Computed values

Calculations on tetragonal NiRuPt₂ (I4/mmm) with r2SCAN yield a magnetic moment of 0.00 μB per formula unit.

With r2SCAN, we obtain for orthorhombic Sn₃O₄ (Aea2) a magnetic moment of 0.00 μB per formula unit.

Calculations on rhombohedral HgTiTeO₆ (R3) with r2SCAN yield a magnetic moment of 0.00 μB per formula unit.

With r2SCAN, we obtain for monoclinic Zr₂VN₃ (C2/m) (remark: another spin order may be lower) a magnetic moment of 2.16 μB per formula unit.

Calculations on tetragonal Ca₂CoH₅ (I4mm) with r2SCAN yield a magnetic moment of 0.00 μB per formula unit.

Calculations on arsenopyrite-type RhSb₂ with rev-vdW-DF2 yield a magnetic moment of 0.00 μB per formula unit.

Calculations on cubic Cu₃VSe₄ (P4̄3m) with r2SCAN yield a magnetic moment of 0.00 μB per formula unit.

Calculations on tetragonal BaAl₄ (I4/mmm) with r2SCAN yield a magnetic moment of 0.00 μB per formula unit.

Calculations on pyrochlore Lu₂Sn₂O₇ with HSE06 yield a magnetic moment of 0.00 μB per formula unit.

Calculations on Ti3Cr2Al2C3 (R-3m) with PBE yield a magnetic moment of 0.05 μB per formula unit.

With r2SCAN, we obtain for A15 Ta₃Sb a magnetic moment of 0.00 μB per formula unit.

With r2SCAN, we obtain for orthorhombic PuNiIr (Imma) a magnetic moment of 4.90 μB per formula unit.